At the rVV10 level, tetragonal VEuO$_{4}$ in I4$_{1}$/amd shows a magnetic moment of 6.0 μB/formula unit. According to r²SCAN, triclinic Pt$_{2}$Ni$_{6}$Sb in P-1 has a magnetic moment of 3.43 μB per formula unit. At the GGA-PBEsol level, elpasolite LaNaCs$_{2}$Br$_{6}$ in Fm-3m shows a total spin moment of 0.00 μB/formula unit. At the r²SCAN level, monoclinic In$_{2}$BaP$_{2}$ in P2$_{1}$/m shows a magnetic moment of 0.00 μB/formula unit. At the r2SCAN+rVV10 level, Cs3TlBr6 in R-3c shows a net magnetic moment of 0.00 μB per formula unit. At the GGA-PBEsol level, Ir4Co in R-3m shows a total magnetic moment of 1.61 μB per formula unit. At the r²SCAN level, triclinic Cr$_{3}$GaS$_{5}$ in P1 shows a total spin moment of 3.00 μB/formula unit. At the GAM level, monoclinic AlCu$_{4}$Co$_{2}$ in C2/m (remark: another spin order may be lower) shows a magnetic moment of 2.82 μB per formula unit.